Within Eliashberg theory (on r2SCAN's linear response, with PBEsol's spin-orbit correction), intermetallic Ba2LaHg2Zn (space group P4/mmm) (spin-orbit: if heavy) is found to have a clean-limit coherence length (r2SCAN, with any SOC correction) of 1244 nm and a λ × mean-squared phonon energy of 30 meV². Within Eliashberg theory (on r2SCAN's linear response, with PBEsol's spin-orbit correction), Ta2Al4C5 (space group R-3m) is found to have a clean-limit coherence length (r2SCAN, with any SOC correction) of 43 nm, a λ⟨ω²⟩ (r2SCAN, with any SOC correction) of 916 meV² and an α²F-weighted log-average phonon energy from r2SCAN, including any correction for SOC of 14.4 meV.